Compound & Space group & Functional & Result & experimental value \\
\hline
U2MgK2Te6 & C2/m, monoclinic & r2SCAN+rVV10 & site-resolved magnetic moment (U) 2.22 μB & - \\
URbH2Br8 & P-1, triclinic & r2SCAN+rVV10 & site-resolved magnetic moment (U) 1.19 μB & - \\
Np2NaS3 & Immm, orthorhombic & r²SCAN & site-resolved magnetic moment (Np) 3.77 μB & - \\
MnPd7Bi2As2 & I4/mmm & r²SCAN & site-resolved magnetic moment (Mn) 4.22 μB & - \\
Ta2VTe2Se4 & P3m1 & r2SCAN+rVV10 & site-resolved magnetic moment (V) 1.16 μB & - \\
AgCe2O2Se2 & P-4m2, tetragonal & r²SCAN & site-resolved magnetic moment (Ce) 0.54 μB; site-resolved magnetic moment (Se) -0.04 μB & - \\
MoBe2RbF8 & R-3, rhombohedral & r2SCAN+U & site-resolved magnetic moment (Mo) 1.78 μB & - \\
NiCu3S4 & I-42m, tetragonal & r²SCAN & site-resolved magnetic moment (Ni) 1.04 μB; site-resolved magnetic moment (S) 0.06 μB & - \\
ScNiIrAl & F-43m & r²SCAN & site-resolved magnetic moment (Ni) 0.22 μB; site-resolved magnetic moment (Ir) 0.06 μB & - \\
Bi2NbTi5 & P-4m2, tetragonal & r²SCAN & site-resolved magnetic moment (Nb) -0.15 μB; site-resolved magnetic moment (Bi) -0.03 μB & - \\
CrCa2O4Cl & Pbcm, orthorhombic & r2SCAN+U & site-resolved magnetic moment (Cr) 0.76 μB & - \\
CuK2Cl2F2 & Cmce, orthorhombic & r2SCAN+U & site-resolved magnetic moment (Cu) 0.71 μB; site-resolved magnetic moment (Cl) 0.06 μB; site-resolved magnetic moment (F) 0.06 μB & - \\
spinel V2CuS4 & - & r²SCAN & site-resolved magnetic moment (Cu) -0.12 μB; site-resolved magnetic moment (V) 1.47 μB; site-resolved magnetic moment (S) -0.08 μB & - \\
FeWV14 & Cmmm, orthorhombic & r²SCAN & site-resolved magnetic moment (W) -0.15 μB; site-resolved magnetic moment (Fe) -1.76 μB & - \\
Ga3Pt4TiY2 & P-4m2, tetragonal & r²SCAN & site-resolved magnetic moment (Ti) 0.14 μB & - \\
Fe2Pd6Cu & Fmmm & r²SCAN & site-resolved magnetic moment (Fe) 3.50 μB; site-resolved magnetic moment (Cu) 0.09 μB & - \\
Pt5Ni6Mn & Cmmm, orthorhombic & r²SCAN & site-resolved magnetic moment (Mn) 3.79 μB & - \\
AlCuFe2 & F-43m, cubic & r²SCAN & site-resolved magnetic moment (Cu) 0.07 μB; site-resolved magnetic moment (Al) -0.06 μB & - \\
Co7Fe & Pmmm, orthorhombic & r²SCAN & site-resolved magnetic moment (Fe) 2.90 μB & - \\
MnCdCl4 & R-3m, rhombohedral & r2SCAN+U+rVV10 & site-resolved magnetic moment (Mn) 4.52 μB & - \\
PuIn2NaBr6 & R3, rhombohedral & r2SCAN+U & site-resolved magnetic moment (Pu) 4.80 μB & - \\
Sc12Ni6Pd & Im-3 & r²SCAN & site-resolved magnetic moment (Sc) 0.10 μB; site-resolved magnetic moment (Ni) 0.04 μB & - \\
NiFe3 & P2/m, monoclinic & r²SCAN & site-resolved magnetic moment (Ni) 0.95 μB & - \\
Cr4Al2Se9 & P-3c1, trigonal & r²SCAN & site-resolved magnetic moment (Al) 0.04 μB & - \\
FeNi2Pd6 & Fmmm & r²SCAN & site-resolved magnetic moment (Fe) 3.49 μB; site-resolved magnetic moment (Ni) 1.02 μB & - \\
WMn3Pt12 & P4/mmm & r²SCAN & site-resolved magnetic moment (W) 0.18 μB & - \\
AlGaCo4La2 & P-3m1, trigonal & r²SCAN & site-resolved magnetic moment (La) -0.05 μB; site-resolved magnetic moment (Al) -0.04 μB & - \\
FrUP2O8 & P-3m1, trigonal & r2SCAN+U & site-resolved magnetic moment (U) 0.89 μB & - \\
LaMnO3 & Pnma & r2SCAN+U & site-resolved magnetic moment (Mn) 3.50 μB & ordered moment = 3.7 μB (for Mn) \\
InMnAg2S4 & I-4, tetragonal & r²SCAN & site-resolved magnetic moment (Mn) 3.87 μB; site-resolved magnetic moment (S) -0.06 μB & - \\
IrFeSr4O8 & Cmmm, orthorhombic & r2SCAN+U & site-resolved magnetic moment (Fe) 3.94 μB; site-resolved magnetic moment (Ir) 0.88 μB & - \\
BaMgNiF7 & P21/c & r2SCAN+U & site-resolved magnetic moment (Ni) 0.91 μB & - \\